{"compound": "WZnPb2O6", "space_group": "Fm-3m", "method": "HSE06 hybrid DFT", "calculated band gap [eV]": 3.72}
{"compound": "NaCa4B3O9", "space_group": "Ama2", "method": "r2SCAN meta-GGA", "remark": "signs depend on the cell's orientation", "piezoelectric stress constant (e15) [C m⁻²]": -1.20, "piezoelectric stress constant (e24) [C m⁻²]": -0.38, "piezoelectric stress constant (e31) [C m⁻²]": -0.34, "piezoelectric stress constant (e32) [C m⁻²]": 0.35, "piezoelectric stress constant (e33) [C m⁻²]": 0.65}
{"compound": "Co3Nb3C", "space_group": "Fd-3m", "method": "DFT (PBEsol)", "site magnetic moment (max.) [μ_B]": 0.86, "μ0M [T]": 0.17, "magnitude of the spin polarisation of the Fermi-level density of states [%]": 25, "FM stabilisation energy against the most favourable competing order [meV per magnetic atom]": 22}
{"compound": "cubic In2O3(110) grown on polar orthorhombic ZrO2(110)", "method": "r2SCAN+rVV10", "work of separation W_sep [J/m2]": 3.01, "minimum distance across the interface d_min [Å]": 2.07, "interface dipole barrier [eV]": -0.16}
{"compound": "AlIn3As4", "space_group": "P-43m", "method": "HSE06+SOC", "S_undoped(600 K) with DOS scattering [μV/K]": -752, "S_undoped(900 K) with DOS scattering [μV/K]": -488}
{"compound": "YAgZnGa2", "space_group": "I-4m2", "method": "r2SCAN meta-GGA", "Y 4d orbital occupancy per atom": 2.1, "centroid of the occupied Y 4d PDOS (EF = 0) [eV]": -2.14, "Ag 4d orbital occupancy per atom": 9.7, "centroid of the occupied Ag 4d PDOS (EF = 0) [eV]": -5.39, "Zn 3d orbital occupancy per atom": 9.9, "centroid of the occupied Zn 3d PDOS (EF = 0) [eV]": -7.48}
{"compound": "NbMgO3", "space_group": "R3c", "method": "r2SCAN meta-GGA", "smallest principal plasma frequency ħω_p [eV]": 1.35, "second-highest principal plasma energy divided by the highest": 0.70, "flat-surface solar absorptance [%]": 57, "daylight transmittance at a film thickness of 10 nm [%]": 99, "plasmonic quality factor −ε1/ε2 at 633 nm": 0.00, "reflectance R at λ = 633 nm [%]": 26}
{"compound": "CoAsO4", "space_group": "Pnc2", "method": "G0W0+BSE", "E_opt (first bright exciton) [eV]": 2.993}
{"compound": "substitutional P on the Ge/Si site at the PtSi(110)/Si0.5Ge0.5(111) interface", "system": "1.25×10¹⁴ cm⁻²", "method": "r2SCAN meta-GGA", "remark": "the reference site may not be converged; a lone dopant may differ; an idealized interface; this method failed its lab check", "segregation energy from bulk Si0.5Ge0.5 [eV]": -1.18, "segregation energy from bulk PtSi [eV]": -1.86, "partitioning energy (bulk PtSi minus bulk Si0.5Ge0.5) [eV]": 0.67}
{"compound": "GaAgSr2", "space_group": "Amm2", "method": "r2SCAN meta-GGA", "E_f [eV/atom]": -0.34}
{"compound": "HfZn3S5", "space_group": "Pnma", "method": "r2SCAN+rVV10", "calculated minimum direct band gap [eV]": 1.33}
{"compound": "Co2N", "space_group": "Pnnm", "system": "(011)-oriented surface", "method": "RPBE", "DFT-RPBE adsorption energy E_ads of H [eV]": -0.24, "DFT-RPBE adsorption energy E_ads of N [eV]": 0.25, "hydrogen adsorption energy minus nitrogen adsorption energy calculated with the RPBE functional [eV]": -0.49}
{"compound": "LaNi2Rh3", "space_group": "P6/mmm", "system": "(0001) surface, ending in half a plane of LaNi2 over 3 Rh", "method": "r2SCAN meta-GGA", "change in distance of the outermost La atoms from the slab midplane on relaxation [Å]": -0.44, "change in distance of the outermost Ni atoms from the slab midplane on relaxation [Å]": -0.15}
{"compound": "BaSrCuO2Se", "space_group": "I4/mmm", "system": "+1% biaxial strain in the (001) plane", "method": "r2SCAN meta-GGA", "lowest Γ-point phonon frequency excluding acoustic modes (imaginary reported as negative) [cm^-1]": 83.34}
{"compound": "Er5Ni3Al3Ge4", "space_group": "Pmmn", "method": "r2SCAN meta-GGA", "resistivity × MFP, worst axis [×10⁻¹⁶ Ω m²]": 103}
{"compound": "Al6WNbTi4", "space_group": "C2/m", "method": "r2SCAN meta-GGA", "calculated band gap [eV]": 0.00}